Calculated properties

Q: What does r2SCAN+rVV10 give for the 121Sb Mössbauer spectrum of RhSbS4 (C2/m)?
A: The Sb Mössbauer isomer shift with respect to InSb is 0.82 mm/s, the nuclear quadrupole coupling constant of antimony is 4.14 mm/s, the electric field gradient (EFG) V_zz at antimony nuclei is -9.43 ×10²¹ V/m² and the (V_xx − V_yy)/V_zz at the Sb site is 0.36.